| formula | space group | theory | result |
|---|---|---|---|
| α-SnSe | Pnma | PBE0 | cell volume V (Z = 4) 223.8 Å³; volume per atom 27.98 Å³ |
| MgAg2SnS4 | P-42m | PBEsol | cell volume V 185.5 Å³; number of formula units Z 1 |
| Be2Ge2AsP3 | C2 | r2SCAN | cell volume V 288.3 Å³; number of atoms in the cell 16 |
| Ti2LaKO6 | No. 12 | SevenNet-l3i5+D3(BJ) (machine-learned potential) | cell volume V 339.1 Å³; number of formula units Z 2 |
| GaSr2N | No. 62 | HSE06 | cell volume V 391.4 Å³; number of atoms in the cell 16 |
| NbP | No. 109 | r2SCAN | cell volume V 127.5 Å³; number of atoms in the cell 8 |
| HfTe3 | No. 11 | vdW-DF3-opt1 | cell volume V (8 atoms) 227.3 Å³ |
| ordered NaSn0.5Ge0.5P | No. 26 | r2SCAN+rVV10 | cell volume V (12 atoms) 278.0 Å³ |
| ScInO3 | R3c | PBEsol | cell volume V (hexagonal axes) 365.9 Å³; number of formula units Z 6 |
| ZnIn3AsS4 | P1 | r2SCAN | cell volume V 231.2 Å³; number of atoms in the cell 9 |
| CoFeLa | No. 74 | r2SCAN | cell volume V 207.8 Å³; number of formula units Z 4 |
| GaAl3Se6 | P3 | r2SCAN | cell volume V 984.0 Å³; number of formula units Z 3 |